compound	functional	remark	interfacial work of separation [J m⁻²]
HoTl (110)/MnO (100)	r2SCAN+rVV10	this method failed a lab check: work of separation	1.52